Computed values

Crystal & Space group & Case & Theory & Result \\
\hline
ScMgCu4Zn2 & P4/mmm & - & r²SCAN & D(E$_{F}$) 0.38 per eV per atom \\
hexagonal Zr$_{4}$AlGeC$_{2}$ & P-6m2 & - & r²SCAN & absorption cross section per particle volume (C$_{abs}$/V) for a small sphere immersed in water, 400 to 700 nm 15 μm²/μm³; absorption cross section per particle volume (C$_{abs}$/V) for a small sphere immersed in water, 700 to 1350 nm 5.7 μm²/μm³ \\
orthorhombic MgIn$_{4}$Bi$_{2}$ & Cmmm & - & r2SCAN+rVV10 & PDOS(E$_{F}$) of indium 5s orbitals per eV per atom of In 0.19; PDOS(E$_{F}$) of indium 5p orbitals per eV per atom of In 0.24; PDOS(E$_{F}$) of bismuth 6s orbitals per eV per atom of Bi 0.035; PDOS(E$_{F}$) of bismuth 6p orbitals per eV per atom of Bi 0.65 \\
tetragonal Y$_{4}$Pt$_{3}$Ga$_{16}$ & P4/mmm & - & r²SCAN & number of electrons in occupied 4d states per Y atom 2.3; normalized first moment of the occupied Y 4d projected density of states about E$_{F}$ -3.15 eV; number of electrons in occupied 5d states per Pt atom 8.9; normalized first moment of the occupied Pt 5d projected density of states about E$_{F}$ -4.56 eV; number of electrons in occupied 4s states per Ga atom 1.1; normalized first moment of the occupied Ga 4s projected density of states about E$_{F}$ -6.99 eV \\
InAs0.375P0.625/InP on InP(001) & - & - & HSE06+SOC & electron barrier from the first layer into the second layer 0.176 eV; hole barrier from the first layer into the second layer 0.253 eV; theoretical band gap E$_{g}$ of the first layer 0.956 eV; theoretical band gap E$_{g}$ of the second layer 1.384 eV \\
MgZn7O8 & P3m1 & Tl on Mg's site & the study of a defect (r2SCAN, against HSE06's band edges, with one trapped carrier's self-interaction removed) & ΔE$_{f}$ of the defect at midgap under optimal growth conditions for its formation 0.28 eV \\
BaSrNi4Si2 & P-6m2 & - & r²SCAN & ε′(633 nm) -1.5; ε$_{2}$ at 633 nm 11 \\
rhombohedral NbRuTe & R-3m & - & r2SCAN+rVV10 & bare Drude plasma energy 2.59 eV; lowest principal unscreened plasma frequency 0.90 eV; lowest-energy plasmon 0.75 eV; energy width of the transparent range above the plasmon 0.15 eV; opaque-surface solar absorptance α$_{sol}$ 58 %; visible transmittance T$_{vis}$ at a film thickness of 10 nm 25 % \\
hexagonal Zr$_{3}$Pd$_{3}$Al$_{2}$ & P6$_{3}$/mcm & - & r²SCAN & zz component of the Zr electric-field-gradient tensor in its principal axis system -2.77 ×10²¹ V/m²; quadrupole asymmetry parameter for zirconium 0.28; absolute value of the nuclear quadrupole coupling constant of zirconium 11.8 MHz; highest-frequency Zr NQR line 3.48 MHz; zz component of the Pd electric-field-gradient tensor in its principal axis system -1.88 ×10²¹ V/m²; quadrupole asymmetry parameter for palladium 0.58 \\
monoclinic HfV$_{2}$Ni$_{4}$As$_{4}$ & Pm & - & r²SCAN & number of electrons in occupied 4s states per As atom 1.6; normalized first moment of the occupied As 4s projected density of states about E$_{F}$ -12.36 eV; number of electrons in occupied 4p states per As atom 3.8; normalized first moment of the occupied As 4p projected density of states about E$_{F}$ -4.61 eV \\
monoclinic Hf$_{2}$ZrVN$_{2}$ & Pm & - & GGA-PBEsol & bulk modulus B 205 GPa \\
monoclinic Ag$_{2}$Cr$_{2}$SbS$_{6}$ & C2/m & T = 300 K & r²SCAN & cubic anharmonic force as a percentage of the harmonic force at classical thermal displacements 17; Γ$_{4ph}$ as a percentage of Γ$_{total}$ for heat-carrying phonons 18; percentage contribution of tunneling to thermal conductivity 3 \\